{"compound": "FH6NO2", "space_group": "Pnma, No. 62", "method": "r2SCAN+rVV10 shifted to the HSE06 gap", "direct absorption onset at α = 1 μm⁻¹ [eV]": 6.40, "calculated absorption onset relative to the band gap [eV]": 0.05, "absorption coefficient at 589 nm from direct transitions [per μm]": 0.00, "limiting efficiency of a 0.5-micrometre-thick solar cell based on the direct absorption spectrum [%]": 0.0}
{"compound": "Ac2Be2O7Si", "space_group": "P-421m, No. 113", "method": "DFT-r2SCAN", "energy above the convex hull [meV per atom]": 28, "crystal binding energy relative to isolated atoms [eV per atom]": 6.63, "ρ [g cm⁻³]": 6.72, "energy of formation including the spin-orbit interaction [eV per atom]": -3.357}
{"compound": "BiIn7Sn4", "space_group": "C2/m, No. 12", "method": "DFT-r2SCAN", "In 5s electron count per atom (filled states)": 1.3, "band center ε_5s − EF of occupied In states [eV]": -4.86, "In 5p electron count per atom (filled states)": 1.8, "band center ε_5p − EF of occupied In states [eV]": -3.51, "Sn 5s electron count per atom (filled states)": 1.5, "band center ε_5s − EF of occupied Sn states [eV]": -6.75}
{"compound": "BiF5", "space_group": "I4/m, No. 87", "system": "F interstitial (F_i)", "method": "DFT-HSE06", "remark": "further charges may be stable", "trap level Et − Ev (+/−) [eV]": 1.90, "trap depth Ec − Et (+/−) [eV]": 2.22}